DFT results

crystal & symmetry & system & functional & remark & result & lab value \\
\hline
Tl$_{2}$ZnPu$_{3}$O$_{12}$ & P$\bar{1}$ & - & r²SCAN+U & - & volume 17 Å³/atom & - \\
ZnGeN$_{2}$ & Pmc2$_{1}$ & - & HSE & - & complexity factor of the electrons in HSE06 1; electron mass in HSE06, in the lightest direction 0.21 mₑ; electron mass in HSE06, in the heaviest direction 0.24 mₑ; least vertical distance from the electrons' band to the next, near its edge, in HSE06 2.04 eV; assured complexity factor of the electrons in HSE06 1; assured density-of-states mass of the electrons in HSE06 0.22 mₑ & - \\
α-VIr & Cmmm & - & r²SCAN & - & field gradient Vzz (V) -3.84 ×10²¹ V/m²; field gradient's asymmetry (V) 0.23; quadrupole coupling size (V) 4.83 MHz; highest NQR line (V) 1.03 MHz & - \\
BaGa$_{2}$Al$_{2}$ & P4/nmm & - & r²SCAN & - & colour CIELAB (L*) 81; colour CIELAB (a*) -1; colour CIELAB (b*) -4; colour CIELAB (C*) 4 & - \\
Cs3GaNb4W4O24 & P1 & - & r²SCAN+U & - & bulk modulus 96 GPa & - \\
MgAl$_{2}$SnO$_{6}$ & R3 & - & r²SCAN & - & formation energy -2.8 eV/atom & - \\
CuAgZn & C2/m & - & r²SCAN & - & states at the Fermi level 0.27 per eV per atom & - \\
Fm-3m Pt(100) on P4/n SrBr2(001) & - & - & r²SCAN+rVV10 & this method failed a lab check: work of separation & work of separation 0.94 J/m² & - \\
Al3NP2 & P3m1 & - & GGA-PBEsol & - & elastic constant C44 42.28 GPa; Poisson's ratio (Hill average) 0.299; Vickers hardness (empirical estimate) 7.172 GPa; longitudinal speed of sound in a polycrystal 8.013 km/s; transverse speed of sound in a polycrystal 4.289 km/s; elastic Debye temperature 556.6 K & - \\
La6MgSn2S14 & P3 & - & r²SCAN & - & elastic constant (C15) 1.4 GPa & - \\
W$_{5}$Si$_{3}$ & I4/mcm & (110) surface plane & DFT-LDA & - & surface energy 2.6 J/m2 & - \\
rock-salt SnTe & Fm-3m & - & GGA-PBEsol & - & lattice constant a 6.271 Å; density 6.634 g/cm³; mean distance to the nearest neighbour 3.136 Å; shortest distance from Sn to its first shell of neighbours 3.136 Å; longest distance from Sn to its first shell of neighbours 3.136 Å & a = 6.313 Å (300 K), density 6.45 g/cm³ (298 K) \\